Simulation summary

1. MoSi2 in P4/mmm, on the lattice of MoAl2: DFT-r2SCAN ⟨d_NN⟩ 2.658 Å, average distance from the Si site to its 6 nearest neighbors 2.687 Å